Calculated properties

With r2SCAN, we obtain for Y2AlInO6 in Cm a cell volume of 766.1 Å³, a number of atoms in the cell of 60 and a volume per atom of 12.77 Å³.

With r2SCAN, we obtain for Lu2Mg7Sn in P4/mmm a cell volume of 474.0 Å³ and a number of formula units Z of 2.

With r2SCAN+rVV10, we obtain for Hg2PdAu2F18 in P-3 a cell volume V (Z = 1) of 316.5 Å³.

With r2SCAN, we obtain for IrSn in Pm-3m a volume of the unit cell of 34.77 Å³ and a number of formula units Z of 1.

Calculations on BSe in Fmm2 with r2SCAN+D3(BJ) yield a unit-cell volume of 262.6 Å³ and a number of formula units Z of 8.

With PET-MAD-S 1.6 (machine-learned potential), we obtain for Cs4SnPCl3 in P-6m2 a unit cell volume (Z = 1) of 419.2 Å³.

Calculations on TiPdAu2 in Pmmn with r2SCAN yield a cell volume V (Z = 2) of 129.1 Å³.

Calculations on CsSrMn2Cl8 in P-3 with r2SCAN+U+rVV10 yield a cell volume V of 355.1 Å³ and a number of atoms in the cell of 12.

With PBEsol, we obtain for Al2B2P3Sb in R3m a conventional cell volume (hexagonal axes) of 422.5 Å³, a number of atoms in the cell of 24 and a volume per atom of 17.60 Å³.

Calculations on defect chalcopyrite CdAl2S4 in I-4 with r2SCAN yield a unit cell volume of 318.4 Å³, a number of formula units Z of 2 and a volume per atom of 22.74 Å³.

Calculations on Ba2TiSnO6 in P4/mmm with PET-MAD-S 1.6 (machine-learned potential) yield a conventional cell volume of 134.3 Å³, a number of atoms in the cell of 10 and a volume per atom of 13.43 Å³.

With r2SCAN, we obtain for SrMgCu2Si2 in P-3m1 a unit cell volume (6 atoms) of 109.4 Å³.